Calculated properties

crystal  space group  method  ε1 at 633 nm  imaginary relative permittivity (2nk) at 633 nm
ZnCoNb  P-62m, No. 189  DFT (r2SCAN)  4.4  35
PdSr2P2  C2/m, No. 12  DFT (r2SCAN)  6.8  8.3